Computed values

hexagonal elpasolite Cs₂NaGaF₆ by r²SCAN -> first moment of the normalized cesium partial phonon density of states 69 cm-1, first moment of the normalized sodium partial phonon density of states 207 cm-1, first moment of the normalized gallium partial phonon density of states 255 cm-1, first moment of the normalized fluorine partial phonon density of states 268 cm-1
KCdZnCl₅ in C2/c by r2SCAN+rVV10 -> principal component of the electric field gradient at the potassium site 1.97 ×10²¹ V/m², η_Q(K) 0.03, K NQCC (absolute value) 2.88 MHz, highest-frequency K NQR line 1.44 MHz, principal component of the electric field gradient at the cadmium site -8.94 ×10²¹ V/m², η_Q(Cd) 0.27
Y₅MgGa₄ in P4/mmm by r²SCAN -> ω_p 3.12 eV, r.m.s. Fermi speed 4.27 ×10⁵ m/s, electrical resistivity times electron MFP 24.3 ×10⁻¹⁶ Ω m², lowest free-carrier plasma energy 2.41 eV, maximum plasma frequency 3.42 eV, ρλ product along the best axis 20.2 ×10⁻¹⁶ Ω m²
LiRuIn₂ in Fm3̄m by r²SCAN -> first moment of the normalized lithium partial phonon density of states 337 cm-1, first moment of the normalized ruthenium partial phonon density of states 125 cm-1, first moment of the normalized indium partial phonon density of states 118 cm-1
Hf3CN2 in I4/mmm by SevenNet-l3i5 (machine-learned potential) -> lowest ω_opt(Γ) (< 0 if imaginary) 108.4 cm-1
Ag₂MgGeTe₄ in I4̄2m, valence-band holes by HSE06 + SOC -> maximum PF/τ at 300 K 5.2 ×10¹⁰ W/(m K² s), maximum PF/τ at 600 K 21 ×10¹⁰ W/(m K² s), maximum PF/τ at 900 K 40 ×10¹⁰ W/(m K² s)
NiPdSn in P2₁/m by r²SCAN -> ω_p 4.25 eV, r.m.s. Fermi speed 5.00 ×10⁵ m/s, electrical resistivity times electron MFP 15.7 ×10⁻¹⁶ Ω m², lowest free-carrier plasma energy 3.63 eV, maximum plasma frequency 5.20 eV, ρλ product along the best axis 11.8 ×10⁻¹⁶ Ω m²
Ba₂(CO₃)F₂ in Pbcn by r²SCAN -> first moment of the normalized barium partial phonon density of states 106 cm-1, first moment of the normalized carbon partial phonon density of states 989 cm-1, first moment of the normalized oxygen partial phonon density of states 468 cm-1, first moment of the normalized fluorine partial phonon density of states 223 cm-1
LaFeN₂ in P3₁21 by r²SCAN -> net spin moment 0.0 μ_B/atom
Fe₅As in Cmmm by r²SCAN -> normalized volume derivative of the magnetic moment, (V/M)(dM/dV) 0.75, inverse volume compressibility 137 GPa
Hf₄TaN₄ in I4/m, Nᵢ defect by r²SCAN -> binding energy for single-N insertion 2.59 eV, excess volume of the cell with one added N atom over the pristine cell 1.2 Å³, net spin moment change of the simulation cell after inserting one nitrogen atom 0.00 μB
K2CaVCl6 in Fm-3m by HSE -> calculated minimum vertical gap between the valence and conduction bands 4.27 eV